First-principles data

According to r²SCAN+rVV10, AmCrO6 (C2) has an elastic constant (C11) of 45.1 GPa, an elastic constant (C12) of 46.8 GPa, an elastic constant (C13) of 8.4 GPa, an elastic constant (C22) of 223 GPa, an elastic constant (C23) of 19.6 GPa and an elastic constant (C33) of 31.2 GPa. According to r²SCAN+U, NiF2 (Pbcn) has an elastic constant (C11) of 138 GPa, an elastic constant (C12) of 100 GPa, an elastic constant (C13) of 93.9 GPa, an elastic constant (C22) of 176 GPa, an elastic constant (C23) of 90.5 GPa and an elastic constant (C33) of 194 GPa. At the r²SCAN level, W2Bi3SbO12 (P1) shows an elastic constant (C24) of -5.4 GPa, an elastic constant (C25) of 1.8 GPa, an elastic constant (C26) of -1.8 GPa, an elastic constant (C34) of 10.6 GPa, an elastic constant (C35) of 4.3 GPa and an elastic constant (C36) of 1.5 GPa. According to r²SCAN, Ti6CN (C2/m) (remark: elastically unstable) has an elastic constant (C46) of -49.3 GPa. According to r²SCAN, Zn4AuY (P-6m2) has an elastic constant (C11) of 154 GPa, an elastic constant (C12) of 73.2 GPa, an elastic constant (C13) of 67.9 GPa, an elastic constant (C33) of 194 GPa and an elastic constant (C44) of 53.4 GPa. At the r²SCAN level, GaPtY2 (P21/m) shows an elastic constant (C44) of 48.8 GPa, an elastic constant (C55) of 20.5 GPa, an elastic constant (C66) of 50.0 GPa, an elastic constant (C15) of -7.9 GPa, an elastic constant (C25) of 2.8 GPa and an elastic constant (C35) of 1.7 GPa. At the r²SCAN+rVV10 level, Cu(NO3)2·6H2O (P-1) shows an elastic constant (C45) of -1.9 GPa, an elastic constant (C46) of -1.1 GPa and an elastic constant (C56) of 0.0 GPa. According to r²SCAN+rVV10, GaLa4TeSe2 (P2/m) has an elastic constant (C46) of 23.7 GPa. According to r²SCAN, Al3Cu2NiZrSc2 (Amm2) has an elastic constant (C44) of 59.5 GPa, an elastic constant (C55) of 90.3 GPa and an elastic constant (C66) of 88.4 GPa. At the r²SCAN level, La6CoPd2 (P21/c) shows an elastic constant (C11) of 49.1 GPa, an elastic constant (C12) of 26.8 GPa, an elastic constant (C13) of 25.4 GPa, an elastic constant (C22) of 56.3 GPa, an elastic constant (C23) of 22.6 GPa and an elastic constant (C33) of 47.6 GPa. At the r²SCAN level, CuK3O2 (P41212) shows an elastic constant (C11) of 63.4 GPa, an elastic constant (C12) of 23.8 GPa, an elastic constant (C13) of 21.1 GPa, an elastic constant (C33) of 45.3 GPa, an elastic constant (C44) of 14.1 GPa and an elastic constant (C66) of 14.3 GPa. At the r²SCAN level, Ag2SeS (Cm) (remark: elastically unstable) shows an elastic constant (C46) of -12.9 GPa. According to r²SCAN+rVV10, Ba6Te3Se2S (C2/m) has an elastic constant (C44) of 36.2 GPa, an elastic constant (C55) of 17.6 GPa, an elastic constant (C66) of 15.6 GPa, an elastic constant (C15) of 9.7 GPa, an elastic constant (C25) of -5.1 GPa and an elastic constant (C35) of -4.5 GPa. At the r²SCAN level, Ba6Nb2O11 (P1) shows an elastic constant (C24) of -2.4 GPa, an elastic constant (C25) of -0.2 GPa, an elastic constant (C26) of 5.5 GPa, an elastic constant (C34) of 1.2 GPa, an elastic constant (C35) of 3.3 GPa and an elastic constant (C36) of 3.0 GPa. At the r²SCAN level, Au4Sc4La5 (I4/m) shows an elastic constant (C11) of 72.1 GPa, an elastic constant (C12) of 36.3 GPa, an elastic constant (C13) of 44.1 GPa, an elastic constant (C33) of 66.1 GPa, an elastic constant (C44) of 24.2 GPa and an elastic constant (C66) of 13.8 GPa. According to r²SCAN, MnTaSi (P-62m) has an elastic constant (C11) of 302 GPa, an elastic constant (C12) of 68.5 GPa, an elastic constant (C13) of 136 GPa, an elastic constant (C33) of 240 GPa and an elastic constant (C44) of 165 GPa. According to r²SCAN, SnMn4Ti (F-43m) has an elastic constant (C11) of 125 GPa, an elastic constant (C12) of 22.6 GPa and an elastic constant (C44) of 70.6 GPa. According to r²SCAN+U, usovite-type Fe2CuCaBa2F14 has an elastic constant (C46) of -0.4 GPa. At the r²SCAN level, SrSiN2 (I-42d) shows an elastic constant (C11) of 316 GPa, an elastic constant (C12) of 71.3 GPa, an elastic constant (C13) of 111 GPa, an elastic constant (C33) of 152 GPa, an elastic constant (C44) of 98.1 GPa and an elastic constant (C66) of 59.1 GPa. At the r²SCAN level, YPd4 (I4/m) shows an elastic constant (C16) of -24.0 GPa. According to r²SCAN, CoHoGe (Pnma) has an elastic constant (C11) of 174 GPa, an elastic constant (C12) of 34.9 GPa, an elastic constant (C13) of 45.7 GPa, an elastic constant (C22) of 180 GPa, an elastic constant (C23) of 70.3 GPa and an elastic constant (C33) of 126 GPa. According to r²SCAN, ScY5N6 (C2/m) has an elastic constant (C11) of 352 GPa, an elastic constant (C12) of 87.9 GPa, an elastic constant (C13) of 83.6 GPa, an elastic constant (C22) of 351 GPa, an elastic constant (C23) of 84.0 GPa and an elastic constant (C33) of 355 GPa. At the r²SCAN+rVV10 level, YCa3Te4 (Cmmm) shows an elastic constant (C44) of 20.8 GPa, an elastic constant (C55) of 51.6 GPa and an elastic constant (C66) of 21.0 GPa. At the r²SCAN+U+rVV10 level, C4H20MnN4O18V6 (P-1) shows an elastic constant (C24) of -3.0 GPa, an elastic constant (C25) of -2.6 GPa, an elastic constant (C26) of 3.5 GPa, an elastic constant (C34) of 6.2 GPa, an elastic constant (C35) of -2.5 GPa and an elastic constant (C36) of -3.5 GPa.